Calculated properties

| compound | space group | case | theory | specific surface energy [J/m2] |
|---|---|---|---|---|
| Au5Cu2 (103) surface | I4/mmm | - | r2SCAN | 1.12 |
| ordered Mg0.5Zn0.5Zr2 (110) surface | P4/mmm | 4.4 Å thin film | r2SCAN | 1.55 |
| Os2AsP3 | Pm | (010) surface | r2SCAN+rVV10 | 2.24 |
| O8PoTh3 (221) surface | Pm-3m | - | r2SCAN | 1.02 |